orthorhombic NbNiAs (space group Pnma, no. 62), (100) slab, 9.4 Å thick film
functional: PBEsol+DMFT
largest local d moment surviving at long times in the paramagnet: 0.176 Bohr magnetons
highest instantaneous on-site magnetic moment of the d electrons: 1.793 Bohr magnetons
quasiparticle mass enhancement factor m*/mb: 1.226

orthorhombic W3MoN4 (space group Fdd2, no. 43)
functional: PBEsol+DMFT
largest local d moment surviving at long times in the paramagnet: 0.077 Bohr magnetons
highest instantaneous on-site magnetic moment of the d electrons: 1.707 Bohr magnetons
quasiparticle mass enhancement factor m*/mb: 1.040

monoclinic CuSnZnMnSe4 (space group C2, no. 5)
functional: PBEsol+DMFT
largest local d moment surviving at long times in the paramagnet: 4.312 Bohr magnetons
highest instantaneous on-site magnetic moment of the d electrons: 4.371 Bohr magnetons

orthorhombic Li2Ni4AsP3 (space group Amm2, no. 38)
functional: PBEsol+DMFT
largest local d moment surviving at long times in the paramagnet: 0.067 Bohr magnetons
highest instantaneous on-site magnetic moment of the d electrons: 0.987 Bohr magnetons
quasiparticle mass enhancement factor m*/mb: 1.225